Computed values

1. cubic Cs4KHg3F12 (Im-3m): DFT-r2SCAN elastic constant C11 71.1 GPa, elastic constant C12 30.7 GPa, elastic constant C44 12.2 GPa